Calculated properties

With r²SCAN, we obtain for Na substituting for Ti (8-fold site) in Ti5Ge3 (P63/mcm) (1 in 20) a lattice parameter a of 7.559 Å, a length of lattice vector c of 5.233 Å, an average nearest-neighbor distance at the 8-coordinate dopant site of 2.700 Å and a change in cell volume per atom of 0.985 %.